[DFT-r2SCAN] Ir2InB [Imm2]: unit cell volume = 113.4 Å³, number of formula units Z = 2
[PET-OMat-S (machine-learned potential)] TaGe [F-43m]: unit-cell volume (8 atoms) = 199.5 Å³, volume per atom = 24.94 Å³
[DFT-HSE06] Ti6Sn2As [P-62m]: unit-cell volume (Z = 1) = 159.1 Å³, volume per atom = 17.67 Å³
[r²SCAN+U+rVV10] Y2W2O7 [C2/m]: conventional cell volume (Z = 4) = 543.0 Å³, volume per atom = 12.34 Å³
[r²SCAN+rVV10] CrIrTe [Amm2]: unit cell volume = 246.8 Å³, number of atoms in the cell = 12, volume per atom = 20.57 Å³
[r²SCAN+rVV10] K2LaCeTe4 [P2/m]: cell volume (8 atoms) = 304.3 Å³, volume per atom = 38.04 Å³
[MACE-MPA-0 (machine-learned potential)] Cu4PbP10 [R3m]: unit cell volume (hexagonal axes, Z = 3) = 840.7 Å³
[r²SCAN+U+rVV10] NiMnCl6 [R-3]: unit cell volume (hexagonal axes) = 482.9 Å³, number of atoms in the cell = 24
[DFT-r2SCAN] ZrCrSi [Pnma]: unit-cell volume (Z = 4) = 197.2 Å³
[r²SCAN+D4] calcium iodide (CaI2) [Pnnm]: cell volume V (6 atoms) = 245.7 Å³, volume per atom = 40.95 Å³
[DFT-r2SCAN] Zn3GaAl3 [R-3]: cell volume V (hexagonal axes) = 650.2 Å³, number of formula units Z = 6, volume per atom = 15.48 Å³
[DFT-r2SCAN] quadruple perovskite LaCu3V4O12: unit cell volume (Z = 2) = 396.8 Å³